| compound | symmetry | method | dNN(Y–Ga) [angstrom] | dNN(Y–Mg) [angstrom] |
|---|---|---|---|---|
| Y6Mg5Ga | Cmmm | r2SCAN | 3.15 | 3.21 |